RuC3O3Br2 [C2/m] was studied in r2SCAN+rVV10, where its second-order elastic constant C44 equals 3.2 GPa, its second-order elastic constant C55 equals 9.2 GPa, its second-order elastic constant C66 equals 5.5 GPa, its second-order elastic constant C15 equals -0.4 GPa, its second-order elastic constant C25 equals -0.6 GPa and its second-order elastic constant C35 equals 0.1 GPa.
Within r2SCAN+U, Magnéli phase Ti7O13 is found to have a second-order elastic constant C45 of -12.2 GPa, a second-order elastic constant C46 of -8.5 GPa and a second-order elastic constant C56 of -10.7 GPa.
Rb4Al2S5 [Pna21] was studied in r2SCAN+rVV10, where its second-order elastic constant C44 equals 10.0 GPa, its second-order elastic constant C55 equals 10.4 GPa and its second-order elastic constant C66 equals 14.2 GPa.
In3GaO6 [Ia-3] was studied in r²SCAN, where its second-order elastic constant C11 equals 274 GPa, its second-order elastic constant C12 equals 128 GPa and its second-order elastic constant C44 equals 71.4 GPa.
Within r²SCAN, RuAs3 [P-1] is found to have a second-order elastic constant C45 of 5.1 GPa, a second-order elastic constant C46 of -2.6 GPa and a second-order elastic constant C56 of -1.3 GPa.
Ca3PtCu [Pmmn] was studied in r²SCAN, where its second-order elastic constant C44 equals 0.8 GPa, its second-order elastic constant C55 equals 23.7 GPa and its second-order elastic constant C66 equals 30.9 GPa.
Within r2SCAN+U, Zn2MnTaO6 [P1] is found to have a second-order elastic constant C44 of 67.5 GPa, a second-order elastic constant C55 of 82.0 GPa, a second-order elastic constant C66 of 90.6 GPa, a second-order elastic constant C14 of 16.1 GPa, a second-order elastic constant C15 of -11.8 GPa and a second-order elastic constant C16 of 20.1 GPa.
Pt2AuIn [P4/mmm] was studied in r²SCAN, where its second-order elastic constant C11 equals 255 GPa, its second-order elastic constant C12 equals 146 GPa, its second-order elastic constant C13 equals 167 GPa, its second-order elastic constant C33 equals 254 GPa, its second-order elastic constant C44 equals 76.2 GPa and its second-order elastic constant C66 equals 74.0 GPa.
Y5Co5Ga [Cmcm] was studied in r²SCAN, where its second-order elastic constant C11 equals 133 GPa, its second-order elastic constant C12 equals 63.1 GPa, its second-order elastic constant C13 equals 59.7 GPa, its second-order elastic constant C22 equals 90.4 GPa, its second-order elastic constant C23 equals 58.2 GPa and its second-order elastic constant C33 equals 125 GPa.
Within r²SCAN, TlC3ON3 [C2/c] is found to have a second-order elastic constant C44 of 10.0 GPa, a second-order elastic constant C55 of 6.8 GPa, a second-order elastic constant C66 of 6.6 GPa, a second-order elastic constant C15 of -2.6 GPa, a second-order elastic constant C25 of -0.3 GPa and a second-order elastic constant C35 of -1.1 GPa.
Within r2SCAN and HSE06, BaCrTeO6 [C2] is found to have a second-order elastic constant C44 of 32.7 GPa, a second-order elastic constant C55 of 36.6 GPa, a second-order elastic constant C66 of 38.5 GPa, a second-order elastic constant C15 of 17.8 GPa, a second-order elastic constant C25 of -17.4 GPa and a second-order elastic constant C35 of 1.9 GPa.
ScHf2Pd4Si4 [Immm] was studied in r²SCAN, where its second-order elastic constant C11 equals 262 GPa, its second-order elastic constant C12 equals 121 GPa, its second-order elastic constant C13 equals 114 GPa, its second-order elastic constant C22 equals 264 GPa, its second-order elastic constant C23 equals 105 GPa and its second-order elastic constant C33 equals 306 GPa.